{"formula": "monoclinic Mg2Ge2PSb3", "sg": "C2, monoclinic", "xc": "PET-MAD-S 1.6 (machine-learned potential)", "unit cell volume [Å³]": 460.3, "number of formula units Z": 2}
{"formula": "rock-salt VC", "sg": "Fm-3m, cubic", "xc": "r2SCAN", "unit cell volume [Å³]": 71.71, "number of formula units Z": 4, "volume per atom [Å³]": 8.964}
{"formula": "La2FeAlO6", "sg": "R-3", "xc": "PBEsol", "volume of the conventional unit cell (hexagonal axes) [Å³]": 323.8, "number of formula units Z": 3, "volume per atom [Å³]": 10.79}
{"formula": "orthorhombic InYBa2Te5", "sg": "Cmc21, orthorhombic", "xc": "r2SCAN+D4", "volume of the unit cell [Å³]": 1318, "number of atoms in the cell": 36, "volume per atom [Å³]": 36.61}